Calculated properties

Mg$_2$Cr$_3$N$_5$ (space group Cmc2$_1$, orthorhombic) | r2SCAN | volume of the unit cell (40 atoms) 462.0 Å³
V$_2$Mo$_4$N$_7$ (space group P6$_3$/mcm, hexagonal) | r2SCAN | unit cell volume 773.0 Å³ | number of atoms in the cell 78
CsRbGeF$_4$Br$_2$ (space group I$\bar{4}$m2, tetragonal) | r2SCAN | unit-cell volume (Z = 2) 486.6 Å³
LiNbO$_3$ (space group P4mm, tetragonal) | PBE | unit cell volume 64.41 Å³ | number of formula units Z 1 | volume per atom 12.88 Å³
Mn2V3O8 (space group Cm) | r²SCAN+U | unit cell volume (26 atoms) 299.5 Å³
Ti$_2$PtAl$_3$ (space group Cmmm, orthorhombic) | r2SCAN | cell volume V (Z = 2) 184.6 Å³
PtGeIrAsS$_2$ (space group Pca2$_1$, orthorhombic) | r²SCAN+rVV10 | conventional cell volume (24 atoms) 397.7 Å³
LiHfPdGa (space group F-43m) | HSE06 | unit-cell volume 246.1 Å³ | number of atoms in the cell 16 | volume per atom 15.38 Å³